* K3FeIn2O6 (space group #12): r2SCAN+U shifted to the HSE06 gap energy at which direct absorption first reaches 1 per micrometre 3.80 eV, calculated absorption edge offset above Eg 0.26 eV, energy at which direct absorption first reaches 10 per micrometre 4.36 eV, direct absorption coefficient at 589 nm 0.00 per μm, ideal solar cell efficiency for a 0.5 μm thick absorber with direct absorption only 0.3 %
* W3MoS8 (space group P-6m2), neutral S vacancy, site 2h at 1/3 2/3 0.44, S-rich: r2SCAN+rVV10 unrelaxed E_form 3.26 eV, total moment difference (final − initial) 0.0 Bohr magnetons
* SmCuPb (space group P63mc): DFT (r2SCAN) a-axis plasma energy 2.1 eV, c-axis plasma frequency 1.2 eV
* Ta2Nb (space group P4/nmm): GAM bulk elastic modulus 189 GPa
* NbRu2Pt (space group C2/m): HSE03 average volume per atom 14.6 Å³/atom
* In5P2AsSb2 (space group F222), Ge substituting for In (next to 4 Sb), 1 in 15: MACE-MPA-0 (machine-learned potential) energy of substitution 0.79 eV
* Ba2SrZr2O7 (space group I4/mmm): DFT (r2SCAN) in-plane electron effective mass m*ab 0.38 m_e
* hexagonal Co(0001) on rhombohedral AlF3(0001), lattice match 2: r2SCAN+rVV10 closest atomic contact across the interface 2.05 Å, interface dipole Δ -2.06 eV
* KCrUO6(NO3) (space group #14): DFT (r2SCAN) E_hull 0.0 meV atom⁻¹, cohesive energy per atom 5.05 eV atom⁻¹, density ρ 3.82 g/cm^3, formation energy E_f calculated with spin–orbit coupling (SOC) -1.972 eV atom⁻¹
* (NH4)2PtBr6 (space group #225): r2SCAN+rVV10 average volume per atom 15.9 Å³/atom
* GaH2P3O10·2H2O (space group P2/c): r2SCAN+rVV10 Ga 4s orbital occupancy per atom 0.5, mean energy of the filled gallium 4s states measured from the valence band edge -7.30 eV, Ga 4p orbital occupancy per atom 0.8, mean energy of the filled gallium 4p states measured from the valence band edge -5.09 eV, H 1s orbital occupancy per atom 0.4, mean energy of the filled hydrogen 1s states measured from the valence band edge -6.38 eV
* Ba3Nb2TiO9 (space group P-3m1): SevenNet-l3i5 (machine-learned potential) elastic stiffness coefficient c44 82.16 GPa, max. Γ phonon freq. (computed cell) 565.5 cm^-1, Poisson's ratio (Voigt–Reuss–Hill average) 0.281, polycrystalline longitudinal sound velocity 6.443 km s⁻¹, shear sound speed (polycrystalline) 3.556 km s⁻¹, Debye temperature from elastic constants 490.1 K